crystal & space group & case & functional & result \\
\hline
orthorhombic Nd$_{2}$TiO$_{5}$ & - & - & r²SCAN & isochoric heat capacity (50 K) 24.8 J/(mol K); isochoric heat capacity (100 K) 66.4 J/(mol K); isochoric heat capacity (200 K) 127.2 J/(mol K); isochoric heat capacity (298 K) 156.8 J/(mol K); isochoric heat capacity (600 K) 186.4 J/(mol K); isochoric heat capacity (1000 K) 194.4 J/(mol K) \\
orthorhombic NbGeO$_{4}$ & #65 & -2% isotropic strain within the (001) plane & PBEsol+DMFT & electronic heat capacity coefficient γ 5.748 mJ/(mol K²) \\
Co5Li & P4/mmm & - & PBEsol+DMFT & electronic heat capacity coefficient γ 84.78 mJ/(mol K²) \\
orthorhombic Zn$_{2}$SiO$_{5}$ & #44 & - & r²SCAN & vibrational entropy (50 K) 12.0 J/(mol K); vibrational entropy (100 K) 41.6 J/(mol K); vibrational entropy (200 K) 101.6 J/(mol K); vibrational entropy (298 K) 152.0 J/(mol K); vibrational entropy (600 K) 264.8 J/(mol K); vibrational entropy (1000 K) 359.2 J/(mol K) \\
orthorhombic PdPtBe$_{4}$ & #31 & element: Be & r²SCAN, harmonic, at constant volume & harmonic heat capacity at 298 K by r2SCAN 117.6 J/(mol K) \\
Sc3Ru4Sb & R-3m & - & PBEsol+DMFT & electronic heat capacity coefficient γ 12.432 mJ/(mol K²) \\
tetragonal CaRuPtSi$_{2}$ & #119 & - & PBEsol+DMFT & electronic heat capacity coefficient γ 3.620 mJ/(mol K²) \\
Pb2U3S8 & C2/m & - & r²SCAN+rVV10 & energy above hull 104 meV/atom; cohesive energy 5.12 eV/atom; states at Fermi level 0.34 per eV per atom; unenhanced Sommerfeld coefficient 10.5 mJ/(mol K²); density 6.21 g/cm³; formation energy with spin-orbit coupling -1.324 eV/atom \\
cubic Mo$_{6}$PtAg & #200 & - & PBEsol+DMFT & electronic heat capacity coefficient γ 16.400 mJ/(mol K²) \\
tetragonal Ti$_{2}$Cu$_{3}$ & #139 & - & PBEsol+DMFT & electronic heat capacity coefficient γ 19.720 mJ/(mol K²) \\
MgZr12Al3 & Im-3m & - & r²SCAN, harmonic, at constant volume & harmonic heat capacity at 298 K by r2SCAN 376 J/(mol K) \\
Ni$_{3}$Sn(s) & - & - & r²SCAN & volume change on forming from the elements -15.2 %; heat of formation -61.2 kJ/mol; energy above competing phases 2.92 kJ/mol; Young's modulus 198 GPa; bulk modulus 187 GPa; shear modulus 75 GPa \\
monoclinic Ca$_{3}$Cu$_{3}$Ga & #12 & - & r²SCAN & energy above hull 35 meV/atom; cohesive energy 3.18 eV/atom; states at Fermi level 0.59 per eV per atom; unenhanced Sommerfeld coefficient 9.73 mJ/(mol K²); density 4.11 g/cm³ \\
rhombohedral Sr$_{3}$(BO$_{3}$)$_{2}$ & #167 & - & self-consistent phonons (a learned potential corrected by r²SCAN, on DFT's structure as the potential relaxed it when warm) & temperature from which it is stable by SCPH in a potential corrected to r2SCAN 0.0 K; anharmonicity σ, without zero-point motion, at 300 K by SCPH in a potential corrected to r2SCAN 0.21; static frequency of the softest mode that doubles the cell at 300 K by SCPH in a potential corrected to r2SCAN 41 cm⁻¹; static frequency of the lowest optical mode at Γ at 300 K by SCPH in a potential corrected to r2SCAN 49 cm⁻¹; lowest static frequency in the superlattice at 300 K by SCPH in a potential corrected to r2SCAN 41 cm⁻¹; vibrational entropy at 300 K by SCPH in a potential corrected to r2SCAN 217 J/(mol K) \\
monoclinic CaAu$_{2}$(SO$_{4}$)$_{4}$ & #12 & - & r²SCAN & vibrational entropy (50 K) 44 J/(mol K); vibrational entropy (100 K) 124 J/(mol K); vibrational entropy (200 K) 281 J/(mol K); vibrational entropy (298 K) 412 J/(mol K); vibrational entropy (600 K) 715 J/(mol K); vibrational entropy (1000 K) 978 J/(mol K) \\
orthorhombic Ge$_{2}$Sn$_{3}$ & #74 & - & PET-OMAD-S (machine-learned potential) & lowest optical phonon at the zone centre (negative if imaginary) 34.41 cm⁻¹; mean linear thermal expansion coefficient at 300 K 4.228 10⁻⁶/K; mean Grüneisen parameter at 300 K 0.447; heat capacity at constant pressure at 300 K 119.55 J/(mol K); entropy at 298.15 K 208.30 J/(mol K) \\
monoclinic TiNi$_{2}$Al$_{5}$ & #10 & - & PBEsol+DMFT & electronic heat capacity coefficient γ 11.616 mJ/(mol K²) \\
Cu2SiSe4 & I-42m & - & PBEsol+DMFT & electronic heat capacity coefficient γ 13.097 mJ/(mol K²) \\
TaAlCo3Ni & R3m & - & PBEsol+DMFT & electronic heat capacity coefficient γ 27.720 mJ/(mol K²) \\
orthorhombic BaEr$_{2}$Se$_{4}$ & #62 & - & r²SCAN+rVV10 & isochoric heat capacity (50 K) 75.6 J/(mol K); isochoric heat capacity (100 K) 134.4 J/(mol K); isochoric heat capacity (200 K) 163.1 J/(mol K); isochoric heat capacity (298 K) 169.4 J/(mol K); isochoric heat capacity (600 K) 172.9 J/(mol K); isochoric heat capacity (1000 K) 174.3 J/(mol K) \\
YbBe2H6 & P-1 & - & r²SCAN & energy above hull 77 meV/atom; cohesive energy 2.88 eV/atom; states at Fermi level 0.05 per eV per atom; unenhanced Sommerfeld coefficient 1.08 mJ/(mol K²); density 3.87 g/cm³; formation energy with spin-orbit coupling -0.247 eV/atom \\
cubic MgCuAgIn & #216 & - & r²SCAN & energy above hull 52 meV/atom; cohesive energy 2.82 eV/atom; states at Fermi level 0.20 per eV per atom; unenhanced Sommerfeld coefficient 1.84 mJ/(mol K²); density 7.48 g/cm³ \\
tetragonal Ni$_{2}$RhAl & #123 & - & PBEsol+DMFT & electronic heat capacity coefficient γ 20.736 mJ/(mol K²) \\
monoclinic Ag$_{2}$Ga$_{5}$Al$_{4}$ & #12 & - & r²SCAN & energy above hull 130 meV/atom; cohesive energy 3.00 eV/atom; states at Fermi level 0.33 per eV per atom; unenhanced Sommerfeld coefficient 8.5 mJ/(mol K²); density 5.79 g/cm³ \\